Formula	Symmetry	Theory	Remark	Result
amorphous 47HfO2·31SiO2·13ZrO2·9MgO	-	r²SCAN+rVV10	a learned potential made the glass	harmonic heat capacity (100 K) 0.146 J/(g K); harmonic heat capacity (150 K) 0.223 J/(g K); harmonic heat capacity (200 K) 0.285 J/(g K); harmonic heat capacity (250 K) 0.334 J/(g K); harmonic heat capacity (300 K) 0.371 J/(g K); harmonic heat capacity (400 K) 0.422 J/(g K)
ZrZnInAl	Pmmm	DFT (PBEsol)	-	bulk modulus 105 GPa